rhombohedral Au₂In₃Sn in #160
functional: r2SCAN meta-GGA
distance to the convex hull: 6 meV atom⁻¹
energy of cohesion: 3.14 eV atom⁻¹
electronic DOS g(EF): 0.34 per eV per atom
unenhanced Sommerfeld coefficient γ: 4.86 mJ/(mol K²)
calculated density: 9.83 g/cm³
spin-orbit-corrected formation energy per atom: -0.267 eV atom⁻¹

rhombohedral Mg₃Rh₃Sb in #166
functional: r2SCAN meta-GGA
distance to the convex hull: 41 meV atom⁻¹
energy of cohesion: 4.00 eV atom⁻¹
electronic DOS g(EF): 0.46 per eV per atom
unenhanced Sommerfeld coefficient γ: 7.63 mJ/(mol K²)
calculated density: 7.01 g/cm³
spin-orbit-corrected formation energy per atom: -0.567 eV atom⁻¹

triclinic NaLi₂(CO₃)₂ in #2
functional: r2SCAN meta-GGA
distance to the convex hull: 74 meV atom⁻¹
energy of cohesion: 5.05 eV atom⁻¹
electronic DOS g(EF): 0.51 per eV per atom
unenhanced Sommerfeld coefficient γ: 13.3 mJ/(mol K²)
calculated density: 2.15 g/cm³

Ni2GaAl in P63/mmc
functional: PBEsol+DMFT
γ: 4.952 mJ/(mol K²)

monoclinic CaY₅As₆ in #12
functional: r²SCAN+rVV10
distance to the convex hull: 33 meV atom⁻¹
energy of cohesion: 5.23 eV atom⁻¹
electronic DOS g(EF): 0.22 per eV per atom
unenhanced Sommerfeld coefficient γ: 6.2 mJ/(mol K²)
calculated density: 5.23 g/cm³

tetragonal RuAuZn₂ in #123
functional: r2SCAN meta-GGA
distance to the convex hull: 6 meV atom⁻¹
energy of cohesion: 3.33 eV atom⁻¹
electronic DOS g(EF): 0.35 per eV per atom
unenhanced Sommerfeld coefficient γ: 3.28 mJ/(mol K²)
calculated density: 12.47 g/cm³
spin-orbit-corrected formation energy per atom: -0.177 eV atom⁻¹

orthorhombic BaNi₂Ga₅ in #71
functional: r2SCAN meta-GGA
distance to the convex hull: 29 meV atom⁻¹
energy of cohesion: 3.65 eV atom⁻¹
electronic DOS g(EF): 0.28 per eV per atom
unenhanced Sommerfeld coefficient γ: 5.28 mJ/(mol K²)
calculated density: 6.89 g/cm³

rhombohedral Ti₂Pd₃Cu₃ in #155
functional: r2SCAN meta-GGA
distance to the convex hull: 47 meV atom⁻¹
energy of cohesion: 4.56 eV atom⁻¹
electronic DOS g(EF): 0.49 per eV per atom
unenhanced Sommerfeld coefficient γ: 9.28 mJ/(mol K²)
calculated density: 9.01 g/cm³

Mg14AlSn in Amm2
functional: r2SCAN meta-GGA
distance to the convex hull: 49 meV atom⁻¹
energy of cohesion: 1.93 eV atom⁻¹
electronic DOS g(EF): 0.39 per eV per atom
unenhanced Sommerfeld coefficient γ: 14.6 mJ/(mol K²)
calculated density: 2.28 g/cm³
spin-orbit-corrected formation energy per atom: -0.003 eV atom⁻¹

orthorhombic TiMo₂Ge₆ in #21
functional: r2SCAN meta-GGA
distance to the convex hull: 68 meV atom⁻¹
energy of cohesion: 4.53 eV atom⁻¹
electronic DOS g(EF): 0.32 per eV per atom
unenhanced Sommerfeld coefficient γ: 6.75 mJ/(mol K²)
calculated density: 8.17 g/cm³

PrCo4B in P6/mmm
functional: r2SCAN meta-GGA
distance to the convex hull: 94 meV atom⁻¹
electronic DOS g(EF): 0.52 per eV per atom
unenhanced Sommerfeld coefficient γ: 7.32 mJ/(mol K²)
calculated density: 8.31 g/cm³
net magnetic moment excluding 4f moments: 4.41 μB per formula unit

Rb2Sn3O7 in Pnma, element: Rb
functional: r²SCAN, harmonic
band-edge frequency ratio f_upper/f_lower of the first phononic bandgap calculated with r2SCAN (1 if no gap exists): 1.06
zero-point energy EZP from r2SCAN phonons: 59.6 meV atom⁻¹
DFT (r2SCAN) vibrational entropy at T = 298 K: 268 J/(mol K)
Rb phonon band center from r2SCAN: 106 cm^-1
r²SCAN average force constant of rubidium: 65 N/m
RMS displacement of Rb along one axis at 0 K (r2SCAN): 0.0459 Å

tetragonal BaNbNO₂ in #99
functional: DFT (PBEsol)
lowest optical-branch frequency at the BZ center (negative for an imaginary mode): 130.4 cm^-1
mean coefficient of linear thermal expansion at T = 300 K: 7.465 ppm/K
heat-capacity-weighted average of the mode Grüneisen parameters at 300 K: 0.952
Cp at 300 K: 101.25 J/(mol K)
S_298.15: 116.05 J/(mol K)

tetragonal SrMg₄Au₂ in #136
functional: r2SCAN meta-GGA
distance to the convex hull: 0.0 meV atom⁻¹
energy of cohesion: 2.75 eV atom⁻¹
electronic DOS g(EF): 0.39 per eV per atom
unenhanced Sommerfeld coefficient γ: 6.44 mJ/(mol K²)
calculated density: 6.01 g/cm³
spin-orbit-corrected formation energy per atom: -0.550 eV atom⁻¹

Y2Ru2Zn in Immm
functional: PBEsol+DMFT
γ: 13.230 mJ/(mol K²)

Co2NiRh in I4/mmm
functional: r2SCAN meta-GGA
distance to the convex hull: 23 meV atom⁻¹
energy of cohesion: 4.89 eV atom⁻¹
electronic DOS g(EF): 0.70 per eV per atom
unenhanced Sommerfeld coefficient γ: 6.60 mJ/(mol K²)
calculated density: 9.87 g/cm³

LaRuAsN in P4/nmm
functional: r2SCAN meta-GGA
distance to the convex hull: 0.0 meV atom⁻¹
energy of cohesion: 5.45 eV atom⁻¹
electronic DOS g(EF): 0.31 per eV per atom
unenhanced Sommerfeld coefficient γ: 2.96 mJ/(mol K²)
calculated density: 7.89 g/cm³

rhombohedral Mg₄RhNi₂Ag in #166
functional: PBEsol+DMFT
γ: 12.352 mJ/(mol K²)

HfTeH2 in R3m
functional: DFT (PBEsol)
S_298.15: 78.44 J/(mol K)

monoclinic Sc₄CoBi in #15
functional: r2SCAN meta-GGA
distance to the convex hull: 40 meV atom⁻¹
energy of cohesion: 4.25 eV atom⁻¹
electronic DOS g(EF): 0.49 per eV per atom
unenhanced Sommerfeld coefficient γ: 6.96 mJ/(mol K²)
calculated density: 5.49 g/cm³
spin-orbit-corrected formation energy per atom: -0.379 eV atom⁻¹

Fe2MnGeN in I4/mcm
functional: PBEsol+DMFT
remark: not the ground state
γ: 23.265 mJ/(mol K²)

tetragonal NbPd₅Si in #123
functional: PBEsol+DMFT
γ: 17.381 mJ/(mol K²)

cubic Sc₆Mg₂ON in #225
functional: r2SCAN meta-GGA
distance to the convex hull: 0.0 meV atom⁻¹
energy of cohesion: 4.65 eV atom⁻¹
electronic DOS g(EF): 0.39 per eV per atom
unenhanced Sommerfeld coefficient γ: 9.1 mJ/(mol K²)
calculated density: 3.18 g/cm³

orthorhombic NdNiGa₂ in #65
functional: r2SCAN meta-GGA
distance to the convex hull: 0.0 meV atom⁻¹
electronic DOS g(EF): 0.56 per eV per atom
unenhanced Sommerfeld coefficient γ: 5.28 mJ/(mol K²)
calculated density: 7.53 g/cm³

hexagonal Hf₅Ge₃ in #193
functional: r2SCAN meta-GGA
CV at 50 K: 66.4 J/(mol K)
CV at 100 K: 137.6 J/(mol K)
CV at 200 K: 180.0 J/(mol K)
CV at 298 K: 190.4 J/(mol K)
CV at 600 K: 196.8 J/(mol K)
CV at 1000 K: 198.4 J/(mol K)

monoclinic ScPt₃Ge₂ in #12
functional: r2SCAN meta-GGA
distance to the convex hull: 84 meV atom⁻¹
energy of cohesion: 5.57 eV atom⁻¹
electronic DOS g(EF): 0.37 per eV per atom
unenhanced Sommerfeld coefficient γ: 5.22 mJ/(mol K²)
calculated density: 12.62 g/cm³
spin-orbit-corrected formation energy per atom: -0.740 eV atom⁻¹

CNAS (Ca₃Al₃NbSi₂O₁₄)
functional: r2SCAN meta-GGA
vibrational contribution to the entropy at 50 K: 21 J/(mol K)
vibrational contribution to the entropy at 100 K: 87 J/(mol K)
vibrational contribution to the entropy at 200 K: 244 J/(mol K)
vibrational contribution to the entropy at 298 K: 382 J/(mol K)
vibrational contribution to the entropy at 600 K: 702 J/(mol K)
vibrational contribution to the entropy at 1000 K: 973 J/(mol K)

BaSnF4 in P4/nmm
functional: r²SCAN+rVV10
CV at 50 K: 42.6 J/(mol K)
CV at 100 K: 85.2 J/(mol K)
CV at 200 K: 123.6 J/(mol K)
CV at 298 K: 136.2 J/(mol K)
CV at 600 K: 146.4 J/(mol K)
CV at 1000 K: 148.2 J/(mol K)

tetragonal Sr₂IrAu₃Ga₄ in #115
functional: r2SCAN meta-GGA
distance to the convex hull: 36 meV atom⁻¹
energy of cohesion: 3.85 eV atom⁻¹
electronic DOS g(EF): 0.46 per eV per atom
unenhanced Sommerfeld coefficient γ: 10.8 mJ/(mol K²)
calculated density: 10.01 g/cm³
spin-orbit-corrected formation energy per atom: -0.628 eV atom⁻¹

Ba6Ca2RuIr3O18 in Cm
functional: r2SCAN meta-GGA
CV at 50 K: 168 J/(mol K)
CV at 100 K: 327 J/(mol K)
CV at 200 K: 519 J/(mol K)
CV at 298 K: 615 J/(mol K)
CV at 600 K: 708 J/(mol K)
CV at 1000 K: 732 J/(mol K)

hexagonal Sc₁₀Bi₃Sb₃ in #189
functional: r2SCAN meta-GGA
distance to the convex hull: 21 meV atom⁻¹
energy of cohesion: 4.24 eV atom⁻¹
electronic DOS g(EF): 0.59 per eV per atom
unenhanced Sommerfeld coefficient γ: 22.4 mJ/(mol K²)
calculated density: 6.35 g/cm³
spin-orbit-corrected formation energy per atom: -0.804 eV atom⁻¹

ZrAl4C4 in P-3m1
functional: hybrid HSE06, quasi-harmonic to first order, at constant pressure, with the electrons' part, if any
isobaric molar heat capacity at 300 K using the HSE06 hybrid functional: 153.9 J/(mol K)